When valence-band holes in monoclinic AgAl(SO4)2 in C2/m is calculated with HSE06 + SOC, the S (600 K, doping 1e+18 cm⁻³) is 790 μV K⁻¹, the S (600 K, doping 1e+19 cm⁻³) is 592 μV K⁻¹, the S (600 K, doping 1e+20 cm⁻³) is 393 μV K⁻¹ and the S (600 K, doping 1e+21 cm⁻³) is 192 μV K⁻¹.